Calculated properties

compound; symmetry; method; result
LaAg₅In₂; R3̄m; r2SCAN meta-GGA; "unit-cell volume (hexagonal axes) 513.4 Å³; number of formula units Z 3"
CsAlSe₂; C2/c; r²SCAN+rVV10; conventional cell volume (64 atoms) 2006 Å³
VWSi₄; F222; r2SCAN meta-GGA; cell volume (24 atoms) 313.0 Å³
Zn₂HfZrO₆; R3; GGA-PBEsol; "volume of the conventional unit cell (hexagonal axes) 345.5 Å³; number of formula units Z 3"
Ag₂HgSnTe₃S; Cm; r2SCAN meta-GGA; "cell volume 501.4 Å³; number of atoms in the cell 16; volume per atom 31.34 Å³"
Cu₂TeS₃; Cc; r2SCAN meta-GGA; "unit cell volume 483.8 Å³; number of formula units Z 4"
SiP; P6₃/mmc; r²SCAN+rVV10; unit-cell volume (Z = 4) 165.0 Å³
SnGeSeTe; R3m; PET-MAD-S 1.6 (machine-learned potential); "cell volume (hexagonal axes) 342.1 Å³; number of atoms in the cell 12; volume per atom 28.51 Å³"
Ti₂NCl; P3̄m1; GGA-PBEsol; "unit-cell volume 49.98 Å³; number of atoms in the cell 4"
MgCd₂SeTe₂; P3m1; GGA-PBEsol; "unit-cell volume 189.2 Å³; number of formula units Z 1"
LiCu₂O₃; Immm; r²SCAN+U+rVV10; "volume of the unit cell 104.2 Å³; number of formula units Z 2"
MoGeSi; Pmc2₁; GGA-PBEsol; "unit cell volume 176.6 Å³; number of atoms in the cell 12"
C₆H₆S₅; P2₁/c; r²SCAN+rVV10; "unit cell volume 879.2 Å³; number of formula units Z 4"
AlNbO₄; P4̄m2; AM05; unit cell volume (Z = 1) 58.49 Å³
KAuSe; Cmcm; MACE-MPA-0 (machine-learned potential); unit cell volume (12 atoms) 389.0 Å³
Ga₃Al₂Bi₅; C2; r2SCAN meta-GGA; "unit-cell volume 643.3 Å³; number of formula units Z 2"